Simulation summary

OFR2 run on Pt3Er (Pm-3m) finished: avg. Fermi velocity vF = 3.920 10⁵ m/s, DOS spin polarization near EF = -9.38 %, maximum local spin moment = 2.828 Bohr magnetons
HSE06 run on HgCu (P-6m2) (remark: doubtful) finished: avg. Fermi velocity vF = 15.07 10⁵ m/s